With r²SCAN, we obtain for La₃V₄Fe₃ (#194) a unit cell volume (20 atoms) of 389.4 Å³.
With r²SCAN, we obtain for Sr12Ga14O33 (I-4) a conventional cell volume (Z = 2) of 2007 Å³.
With r²SCAN, we obtain for Mn3Ni (Pm-3n) a cell volume (8 atoms) of 83.44 Å³.
Calculations on Pt₂PdB (#74) with HSE12s yield a unit-cell volume of 217.0 Å³ and a number of formula units Z of 4.
Calculations on AgCdPuO₅ (#15) with r²SCAN+U yield a cell volume of 516.2 Å³ and a number of formula units Z of 4.
Calculations on Fe₂PtPdNi₈ (#6) with GGA-PBE yield a conventional cell volume of 142.9 Å³, a number of formula units Z of 1 and a volume per atom of 11.91 Å³.
Calculations on WTa₅Ti₂ (#115) with MACE-MPA-0 (machine-learned potential) yield a volume of the conventional unit cell (Z = 1) of 143.6 Å³.
Calculations on Y₄CuZn (#123) with MACE-MPA-0 (machine-learned potential) yield a volume of the unit cell of 155.3 Å³ and a number of atoms in the cell of 6.
With optPBE-vdW, we obtain for AgHg₂GaS₄ (#121) a unit cell volume of 397.7 Å³ and a number of atoms in the cell of 16.
Calculations on RuRh₂Ga₃ (#123) with GGA-PBEsol yield a unit-cell volume (6 atoms) of 80.23 Å³ and a volume per atom of 13.37 Å³.
Calculations on MnP-type nickel monosilicide (#62) with GGA-PBE yield a unit-cell volume (8 atoms) of 98.06 Å³ and a volume per atom of 12.26 Å³.
Calculations on YRu₃P₄ (#11) with r²SCAN+rVV10 yield a conventional cell volume (Z = 10) of 1214 Å³ and a volume per atom of 15.18 Å³.